Simulation summary

According to BLYP, B-Nb2O5 in C2/c has an electron effective mass of 1.25 electron masses. As measured, Nb2O5 (phase not stated) has an electron mass of 3 m_e (density-of-states).

At the r²SCAN+rVV10 level, BiMgNa in P4/nmm shows a density of 4.99 g/cm³, an energy above competing phases of -96 meV/atom and a cohesive energy of 2.35 eV/atom.

At the r²SCAN+rVV10 level, Cu2KSe2 in I4/mmm shows a magnetic moment of 0.00 μB per atom.

At the rev-vdW-DF2 level, I4PbSn in Pmc2_1 shows a formation energy of -0.58 eV per atom.